[r2SCAN] Hf₂Rh₃Zn₂ [No. 12]: unit cell volume = 224.4 Å³, number of formula units Z = 2
[PET-OMat-S (machine-learned potential)] RbKRe4As4 [C2/m] (remark: doubtful: it relaxed to a cell whose proportions differ from the given one's by over 8%): unit cell volume = 456.6 Å³, number of formula units Z = 2, volume per atom = 22.83 Å³
[r²SCAN+rVV10] CdSb₂ [No. 98]: unit cell volume (12 atoms) = 377.3 Å³
[r²SCAN+rVV10] Mo₃Mn [No. 65]: unit cell volume (8 atoms) = 119.0 Å³